Cr2F5 in C2/c, temperature: 300
functional: Boltzmann equation in PET-OMat, on a structure that the potential relaxed and DFT didn't
phonon ⟨Γ/ω⟩ at 300 K (MLIP, BTE): 4.34 %
wave-like tunneling fraction of κ_L at 300 K from the Boltzmann transport equation with a machine learning potential: 17.60 %
fractional four-phonon scattering rate Γ_4/Γ_tot of heat-carrying phonons at 300 K from the Boltzmann transport equation (BTE) using an ML interatomic potential: 18.9 %
phonon mean free path at 50% cumulative lattice thermal conductivity at 300 K (BTE, machine-learning potential): 3.9 nm